r²SCAN+rVV10 shifted to the HSE06 gap run on beta-F2Kr (P42/mnm, #136) finished: long-wavelength refractive index = 1.71, high-frequency dielectric constant = 2.93, index of refraction n for 589 nm light = 1.75, long-wavelength refractive-index anisotropy = 0.483, birefringence at a wavelength of 589 nm = 0.531, Abbe number V_d = 25